DFT results

Task: estimate the r²SCAN result for rhombohedral BaSrSe₂O₈ (space group R-3, rhombohedral).
Answer: in-plane (ab) hole effective mass 5.5 m_0 and hole eff. mass (c direction) 4.5 m_0

Q: What does r2SCAN+rVV10 give for tetragonal ordered Cs₂Se₀.₅S₀.₅ (space group P4/mmm, tetragonal)?
A: The in-plane (ab) hole effective mass is 2.6 m_0 and the hole eff. mass (c direction) is 3.0 m_0.

Q: What does r²SCAN give for Na3Al(SO4)3 (space group R-3)?
A: The in-plane (ab) hole effective mass is 11 m_0 and the hole eff. mass (c direction) is 22 m_0.

Q: What does r²SCAN give for tetragonal MgRbHF₂ (space group P4/mmm, tetragonal)?
A: The in-plane (ab) hole effective mass is 2.4 m_0 and the hole eff. mass (c direction) is 2.2 m_0.

Q: What does r²SCAN give for orthorhombic Rh₂BaGe₄S₆ (space group Pbca, orthorhombic)?
A: The hole mass along the a-axis is 0.38 m_0, the hole eff. mass (c direction) is 0.55 m_0 and the mh* (∥ b) is 41 m_0.

Task: estimate the r2SCAN+U result for orthorhombic MnFe₃P₄O₁₆ (space group Pmn2₁, orthorhombic).
Answer: hole mass along the a-axis 4.1 m_0, hole eff. mass (c direction) 8.2 m_0 and mh* (∥ b) 8.7 m_0

Q: What does r2SCAN+U give for orthorhombic PaNiLiO₄ (space group Imma, orthorhombic)?
A: The hole eff. mass (c direction) is 1.8 m_0, the hole mass along the a-axis is 4.0 m_0 and the mh* (∥ b) is 6.1 m_0.

Q: What does r2SCAN+U give for trigonal RuCoCaO₆ (space group P312, trigonal)?
A: The in-plane (ab) hole effective mass is 8.7 m_0 and the hole eff. mass (c direction) is 2.3 m_0.

Task: estimate the r²SCAN result for monoclinic HgAgPS₃ (space group Cc, monoclinic).
Answer: valence-band hole effective mass at an angle of 2° to c 0.96 m_0, mh* (2° from a*) 2.1 m_0 and mh* (∥ b) 3.1 m_0

Q: What does r2SCAN+rVV10 give for triclinic C₂₄H₂₆N₄O₁₄Zn (space group P-1, triclinic)?
A: The mh* (4° from b) is 40 m_0.

Q: What does r2SCAN+U+rVV10 give for LiBiMnBr6 (space group P-31c)?
A: The in-plane (ab) hole effective mass is 4.4 m_0 and the hole eff. mass (c direction) is 3.1 m_0.

Q: What does r²SCAN give for orthorhombic Ti₃LiNaO₇ (space group Fmmm, orthorhombic)?
A: The hole mass along the a-axis is 0.85 m_0, the mh* (∥ b) is 1.6 m_0 and the hole eff. mass (c direction) is 22 m_0.

Q: What does r²SCAN give for monoclinic Ca₅Li₂F₁₂ (space group C2/m, monoclinic)?
A: The mh* (∥ b) is 1.6 m_0.

Q: What does r2SCAN+rVV10 give for monoclinic BiBr₂Cl (space group C2/m, monoclinic)?
A: The valence-band hole effective mass at an angle of 19° to c is 0.91 m_0, the mh* (19° from a*) is 1.6 m_0 and the mh* (∥ b) is 2.8 m_0.

Task: estimate the r2SCAN+rVV10 result for orthorhombic UAuCsS₃ (space group Cmcm, orthorhombic).
Answer: hole mass along the a-axis 3.0 m_0 and hole eff. mass (c direction) 5.1 m_0

Task: estimate the r2SCAN+U result for triclinic Fe₃CuCs₂F₁₂ (space group P-1, triclinic).
Answer: mh* at 3° from [110] 9.7 m_0

Q: What does r2SCAN+rVV10 give for orthorhombic NaK₂I₃ (space group Immm, orthorhombic)?
A: The hole mass along the a-axis is 1.5 m_0, the mh* (∥ b) is 2.4 m_0 and the hole eff. mass (c direction) is 3.2 m_0.

Task: estimate the r²SCAN result for orthorhombic ZnK₂Si₂O₆ (space group C222₁, orthorhombic).
Answer: hole eff. mass (c direction) 4.0 m_0, mh* (∥ b) 6.7 m_0 and hole mass along the a-axis 13 m_0

Q: What does r2SCAN+rVV10 give for triclinic C₃₄H₂₄Cl₂O₆ (space group P-1, triclinic)?
A: The hole band mass in a direction inclined at 17° to [100] is 2.3 m_0, the mh* at 6° from [11−1] is 5.0 m_0 and the mh* at 27° from [011] is 26 m_0.

Task: estimate the r²SCAN result for monoclinic Li₂VAsO₇C (space group P2₁/m, monoclinic).
Answer: mh* (∥ b) 2.0 m_0

Q: What does r2SCAN+rVV10 give for triclinic C₁₃H₁₂Cl₂N₄OS (space group P-1, triclinic)?
A: The effective mass of holes at 26° to the ac-plane normal is 8.2 m_0, the hole band mass in a direction inclined at 21° to [100] is 20 m_0 and the mh* at 20° from [01−1] is 25 m_0.

Q: What does r2SCAN+rVV10 give for monoclinic VRbFrSe₃ (space group C2/m, monoclinic)?
A: The mh* (∥ b) is 2.6 m_0 and the valence-band hole effective mass at an angle of 4° to c is 37 m_0.

Task: estimate the r²SCAN result for LaB3O6 (space group P21/c).
Answer: mh* (∥ b) 3.3 m_0, mh* (9° from a*) 3.4 m_0 and valence-band hole effective mass at an angle of 9° to c 8.4 m_0

Task: estimate the r2SCAN+U result for tetragonal WCs₃F₆ (space group P4/mnc, tetragonal).
Answer: in-plane (ab) hole effective mass 30 m_0

Task: estimate the r²SCAN result for monoclinic Cd₂BaK₂O₄ (space group C2/m, monoclinic).
Answer: mh* (∥ b) 2.6 m_0, hole effective mass mh* at 4° from the (001) normal 5.0 m_0 and hole band mass in a direction inclined at 4° to [100] 9.6 m_0

Q: What does r²SCAN give for tetragonal TaInMg₂N₄ (space group I-42m, tetragonal)?
A: The in-plane (ab) hole effective mass is 1.3 m_0 and the hole eff. mass (c direction) is 39 m_0.

Q: What does r²SCAN give for orthorhombic Sn₂Ni₂VSc (space group Pmn2₁, orthorhombic)?
A: The hole mass along the a-axis is 0.84 m_0, the hole eff. mass (c direction) is 1.7 m_0 and the mh* (∥ b) is 6.6 m_0.

Q: What does r²SCAN give for monoclinic RuRb₂O₂F₄ (space group C2/m, monoclinic)?
A: The mh* (∥ b) is 6.6 m_0.

Task: estimate the r2SCAN+U result for monoclinic NpNiCaO₆ (space group C2/c, monoclinic).
Answer: hole band mass in a direction inclined at 24° to [100] 5.5 m_0, mh* at 3° from [101] 15 m_0 and mh* (∥ b) 17 m_0

Q: What does r2SCAN+rVV10 give for monoclinic Np₂ScCs₃Se₆ (space group C2/m, monoclinic)?
A: The hole mass along the a-axis is 0.56 m_0, the mh* (∥ b) is 0.77 m_0 and the effective mass of holes along c* is 9.8 m_0.

Task: estimate the r²SCAN result for tetragonal PdFeHf₂Sb₂ (space group I-42d, tetragonal).
Answer: in-plane (ab) hole effective mass 1.3 m_0 and hole eff. mass (c direction) 4.4 m_0

Q: What does r2SCAN+rVV10 give for MnTi2S6 (space group C2/m)?
A: The mh* at 25° from [101] is 0.17 m_0, the mh* (∥ b) is 0.26 m_0 and the mh* at 16° from [10−1] is 6.8 m_0.